Computed values

PET-MAD, harmonic, on a structure that the potential relaxed and DFT didn't run on SnTeO4 [C2] finished: ratio of the lowest phonon gap's upper edge to its lower (1 if there is no gap) by a learned potential = 1.02, zero-point energy by a learned potential = 64.9 meV per atom, vibrational entropy at 298 K by a learned potential = 124.8 J/(mol K)
r2SCAN run on ScCuAl [P-62m] finished: energy above hull = 0.0 meV/atom, cohesive energy = 4.33 eV/atom, states at Fermi level = 0.37 per eV per atom, unenhanced Sommerfeld coefficient = 2.58 mJ/(mol K²), density = 4.55 g/cm³
r2SCAN run on MgInGa2 [Cmcm] finished: energy above hull = 102 meV/atom, cohesive energy = 2.46 eV/atom, states at Fermi level = 0.36 per eV per atom, unenhanced Sommerfeld coefficient = 3.44 mJ/(mol K²), density = 5.50 g/cm³
r2SCAN+rVV10 run on potassium cadmium oxide (K3CdO) [Cm] finished: energy above hull = 91 meV/atom, cohesive energy = 2.05 eV/atom, states at Fermi level = 0.28 per eV per atom, unenhanced Sommerfeld coefficient = 3.25 mJ/(mol K²), density = 2.51 g/cm³
r2SCAN run on NaLi2AsO4 [Pmn2_1] finished: isochoric heat capacity (50 K) = 19.2 J/(mol K), isochoric heat capacity (100 K) = 54.4 J/(mol K), isochoric heat capacity (200 K) = 112.8 J/(mol K), isochoric heat capacity (298 K) = 145.6 J/(mol K), isochoric heat capacity (600 K) = 181.6 J/(mol K), isochoric heat capacity (1000 K) = 192.8 J/(mol K)
r2SCAN, harmonic, at constant volume run on LaMg2TaN4 [I-42m] finished: harmonic heat capacity at 298 K by r2SCAN = 151.2 J/(mol K)
PET-OMAD-S (machine-learned potential) run on titanium nitride (TiN) [Pm-3m] finished: lowest optical phonon at the zone centre (negative if imaginary) = 172.9 cm⁻¹, mean linear thermal expansion coefficient at 300 K = 12.15 10⁻⁶/K, mean Grüneisen parameter at 300 K = 2.558, heat capacity at constant pressure at 300 K = 42.14 J/(mol K), entropy at 298.15 K = 39.46 J/(mol K); vs expt.: TiN (Fm-3m): heat capacity = 8.86 cal/(mol K) (298.15 K, low-temperature calorimetry); TiN (NaCl type, Fm-3m): standard entropy = 7.24 cal/(mol K) (298 K); TiN (δ, Fm-3m): linear thermal expansion coefficient = 9.35 10⁻⁶/K (293 to 1273 K)
r2SCAN run on Ba5Mg4Au4 [I4/m] finished: energy above hull = 32 meV/atom, cohesive energy = 2.88 eV/atom, states at Fermi level = 0.74 per eV per atom, unenhanced Sommerfeld coefficient = 22.8 mJ/(mol K²), density = 6.52 g/cm³, formation energy with spin-orbit coupling = -0.526 eV/atom